1. PbGe(PO₄)₂ [C2/c, monoclinic]: r²SCAN me* at 10° from a 0.50 m0, electron mass parallel to the b-axis 0.51 m0, me* at 10° from the ab-plane normal 0.79 m0
2. NaSrBiSe₃ [P2₁/m, monoclinic]: r2SCAN+rVV10 electron mass parallel to the b-axis 0.16 m0, me* at 10° from a 0.89 m0, me* at 10° from the ab-plane normal 1.3 m0
3. Rb₂BaH₄ [I4̄2d, tetragonal]: r²SCAN in-plane electron effective mass m*ab 0.99 m0, me* along c 1.2 m0
4. Fe-1212 (Sr₂YCu₂FeO₇) [Ima2, orthorhombic]: r2SCAN+U me* along c 0.72 m0, electron mass parallel to the b-axis 0.73 m0
5. SbO₂ (antimony(III,V) oxide) [Pna2₁, orthorhombic]: r²SCAN electron effective mass along [100] 0.52 m0, electron mass parallel to the b-axis 0.76 m0, me* along c 2.3 m0
6. Li₂SrTiS₄ [I4̄2m, tetragonal]: r²SCAN in-plane electron effective mass m*ab 2.6 m0, me* along c 4.2 m0
7. InZrI₆ [C2, monoclinic]: r2SCAN+rVV10 electron effective mass along [100] 1.4 m0, electron mass parallel to the b-axis 2.0 m0
8. C16H10O4 [P21/c]: r2SCAN+rVV10 electron effective mass m* along a direction tilted 5° from the reciprocal axis a* 12 m0, electron mass parallel to the b-axis 16 m0, me* at 5° from c 34 m0
9. Ba2LaCr2TaO8 [P4/mmm]: r2SCAN+U in-plane electron effective mass m*ab 0.31 m0
10. FeSnF6 [P-1]: r2SCAN+U me* at 6° from the ab-plane normal 0.59 m0, conduction-band effective mass 14° off the ac-plane normal 0.63 m0, me* at 8° from a 0.65 m0
11. NaGaOSe [Pmc2₁, orthorhombic]: r²SCAN electron effective mass along [100] 0.19 m0, electron mass parallel to the b-axis 0.32 m0, me* along c 0.34 m0
12. CsCrP₂O₂Se₄S [C2, monoclinic]: r2SCAN+rVV10 electron effective mass me* at 4° to [101̄] 0.30 m0, electron mass parallel to the b-axis 5.0 m0, me* at 20° from the ab-plane normal 6.4 m0
13. PmDyO2Se [P21/m]: r²SCAN electron effective mass me* at 7° to [101̄] 0.54 m0, electron mass parallel to the b-axis 0.75 m0, electron effective mass me* at 17° to [101] 0.98 m0
14. Ce2HfSe5 [Pnma]: r²SCAN electron mass parallel to the b-axis 0.86 m0, me* along c 1.3 m0, electron effective mass along [100] 1.7 m0
15. C₁₂H₁₆O₅ [P1̄, triclinic]: r2SCAN+rVV10 electron effective mass me* (3° off the b-axis) 1.4 m0, me* at 18° from the ab-plane normal 6.1 m0, me* at 22° from a 15 m0
16. C4H14Cl2N2O6Zn [C2/c]: r2SCAN+rVV10 electron mass parallel to the b-axis 1.5 m0, me* at 10° from c 3.8 m0, electron effective mass m* along a direction tilted 10° from the reciprocal axis a* 16 m0
17. SrPrCuTe₃ [Cmcm, orthorhombic]: r2SCAN+rVV10 electron effective mass along [100] 0.29 m0, me* along c 0.94 m0, electron mass parallel to the b-axis 1.1 m0
18. VF₃ (vanadium trifluoride) [C2/c, monoclinic]: r2SCAN+U me* at 11° from the ab-plane normal 16 m0, me* at 11° from a 17 m0, electron mass parallel to the b-axis 20 m0
19. Ag(BF₄)₂ [C2/m, monoclinic]: r2SCAN+rVV10 electron mass parallel to the b-axis 6.5 m0, me* at 20° from a 16 m0, me* at 20° from the ab-plane normal 29 m0
20. Cs2K2Cd3O5 [P-1]: r²SCAN me* at 13° from c 0.35 m0, electron effective mass m* along a direction tilted 13° from the reciprocal axis a* 0.37 m0, electron effective mass me* (17° off the b-axis) 0.39 m0
21. CaUNbO₆ [P3̄1c, trigonal]: r2SCAN+U in-plane electron effective mass m*ab 6.1 m0, me* along c 16 m0
22. LaTaO3(TeO3) [P-1]: r²SCAN electron effective mass me* at 19° to [111̄] 4.0 m0, electron effective mass me* at 23° to [11̄0] 8.4 m0, electron effective mass me* at 3° to [101] 13 m0
23. LaMg₂VN₄ [Pmn2₁, orthorhombic]: r²SCAN me* along c 2.0 m0, electron mass parallel to the b-axis 3.1 m0, electron effective mass along [100] 3.3 m0
24. Ca2RuO4 [Pbca]: r²SCAN me* along c 2.8 m0, electron mass parallel to the b-axis 7.9 m0, electron effective mass along [100] 25 m0